Calculated properties

Ba2LaSbO6 in C2/m, No. 12, neutral missing antimony atom, under antimony-rich conditions; r2SCAN meta-GGA; E_f (unrelaxed): 14.23 eV; Δμ_tot: 1 Bohr magnetons
CaAlSi in P63/mmc; r2SCAN meta-GGA; CIELAB lightness L*: 71; color coordinate a*: 1; CIELAB b* (+ yellow, − blue): -1; C*: 1
La2TiO5 in Pnma, No. 62, nitrogen replacing oxygen, 4c site (0.26, 0.25, 0.38); HSE06 hybrid DFT; (+3/+2) thermodynamic transition level above the valence band edge: 1.71 eV; (+3/+2) thermodynamic transition level below the conduction band edge: 3.41 eV; (0/-1) thermodynamic transition level above the valence band edge: 2.02 eV; (0/-1) thermodynamic transition level below the conduction band edge: 3.10 eV
Al4NAs2Sb in I-4, No. 82, at the lattice parameters of Ga4NAs2Sb; r2SCAN meta-GGA; lowest zone-centre optic mode frequency (negative when imaginary): 113.2 cm^-1
NaBiS2 in R-3m; r2SCAN meta-GGA; r2SCAN-calculated ε_inf: 7.63
Ba5Sr2Au in Cmc21, No. 36; r2SCAN meta-GGA; electron count per formula unit in the interstitial region: 0.08
Sc2InS in R-3m; r2SCAN meta-GGA; interband contribution to ε_2 at 3 eV: 9.8; interband contribution to ε_2 at 5 eV: 8.3
Tl3Pu2TiS6 in C2/m; r2SCAN meta-GGA; formation energy per atom: -1.40 eV/atom
ordered MgSn0.5Si0.5P2 in I-4, No. 82, holes; r2SCAN + SOC; maximum PF/τ at room temperature with a Seebeck coefficient of at least 100 μV/K in magnitude: 27 ×10¹⁰ W/(m K² s)
Fe5Ni4 in I4/mmm, No. 139; r2SCAN meta-GGA; interband contribution to ε_2 at 0.5 eV: 46; interband contribution to ε_2 at 0.75 eV: 31; interband contribution to ε_2 at 1 eV: 30; interband contribution to ε_2 at 1.25 eV: 30; interband contribution to ε_2 at 1.5 eV: 27; interband contribution to ε_2 at 2 eV: 21
LaRu2In2B in P4/mmm, No. 123; r2SCAN meta-GGA; V_zz at the B nucleus: 1.78 ×10²¹ V/m²; boron electric field gradient (EFG) asymmetry parameter: 0.00; B quadrupolar coupling magnitude: 1.75 MHz; highest nuclear quadrupole resonance frequency of boron: 0.873 MHz
Ti3GeC in Cmcm, (130) surface, ending in Ge over 3 Ti; r2SCAN meta-GGA; vacuum work function: 4.20 eV
MoIr4Cu3Al4 in C2, No. 5; vdW-DF (remark: doubtful: it includes the strain energy of another functional's geometry); formation energy per atom: -0.29 eV/atom
L21 Rh2CuSn; PET-MAD (a learned potential that was trained on r2SCAN), at its own relaxed structure and not DFT's; formation energy per atom: -0.38 eV/atom
cubic gallium phosphide; r2SCAN meta-GGA; electron Fröhlich coupling constant: 0.184; polaron binding energy E_pol (electron): 9.1 meV; electron polaron effective mass: 0.33 mₑ; Fröhlich polaron coupling constant for holes: 0.211; hole polaron binding energy: 10 meV; hole polaron effective mass: 0.45 mₑ
Ru(CO)3(BF4)2·3H2O in R-3, No. 148; r2SCAN+rVV10 shifted to the HSE06 gap; energy at which direct absorption first reaches 1 per micrometre: 6.22 eV; calculated absorption onset energy minus bandgap: 0.03 eV; energy at which direct absorption first reaches 10 per micrometre: 6.26 eV; coefficient of direct absorption for 589 nm light: 0.00 per μm; theoretical maximum power conversion efficiency of a 0.5 μm thick solar cell from direct absorption: 0.0 %
Ca3Ni6Sb4As2 in Immm, No. 71; r2SCAN meta-GGA; As quadrupolar coupling magnitude: 92.0 MHz; highest nuclear quadrupole resonance frequency of arsenic: 47.0 MHz
InNb4S8 in F-43m, No. 216; r2SCAN meta-GGA; interband contribution to ε_2 at 3 eV: 7.6; interband contribution to ε_2 at 5 eV: 7.7
Y2NiSn2 in C2/m, No. 12; r2SCAN meta-GGA; density of states at the Fermi level with spin-orbit coupling: 0.61 per eV per atom
ordered Sr0.5Ca0.5Sb2 in P-1, No. 2; DFT (PBEsol); formation energy per atom: -0.67 eV/atom
Zn2Si2SbAs3 in C2, Fe on Zn's site; r2SCAN with HSE06 band edges; ZPL for capture of a valence-band hole (initial charge state -1): 0.94 eV; structural relaxation energy after a defect of charge -1 captures a hole: 0.09 eV; photoluminescence peak energy for radiative recombination of a valence-band hole with the defect in charge state -1: 0.85 eV; photoluminescence linewidth at room temperature for recombination of a valence-band hole with the defect in charge state -1: 0.16 eV
manganese diselenide in P63/mmc, No. 194; PBEsol+DMFT (remark: not the ground state); largest long-lived d-shell local moment in the paramagnetic state: 3.125 Bohr magnetons; largest instantaneous d-shell moment m_inst: 3.379 Bohr magnetons
Ni3Si(110) deposited on KNbO3(010); r2SCAN+rVV10; shortest nearest-neighbor distance across the interface: 1.83 Å; interface dipole potential step ΔV: 0.26 eV
Na3Cd2SbS6 in C2/m, No. 12; r2SCAN meta-GGA; electron DOS effective mass: 1.1 mₑ; effective density of states in the conduction band at room temperature: 2.8e+19 cm⁻³; energy offset of the second conduction band from the first: 2.26 eV; effective mass of a hole (m*_h): 1.5 mₑ; valence-band density-of-states effective mass: 5.2 mₑ; 300 K effective density of valence-band states N_V: 3e+20 cm⁻³